At the r²SCAN level, monoclinic Hf5C4O (space group C2/m, #12) shows a mean Bader basin volume V_Bader of Hf of 11.3 Å^3, a mean Bader basin volume V_Bader of C of 13.9 Å^3 and a mean Bader basin volume V_Bader of O of 11.8 Å^3.
At the r2SCAN+rVV10 level, orthorhombic Ca4BiNTe(1 0 1) (space group Cmcm, #63) (Ca4BiNTe-terminated, with Ca4BiNTe beneath) shows an E_surf of 0.91 J m-2.
At the HSE06 level, trigonal MgZnCoF6(10-10) (space group P-31c, #163) (ZnCoF4-terminated, with Mg2F4 beneath, from the bulk band edges) shows a surface electron affinity (EA) of 1.68 eV.
According to PET-OMAD-S (machine-learned potential), tetragonal CaRuAl2 (space group P4/mmm, #123) has a ΔHf of -0.42 eV atom⁻¹.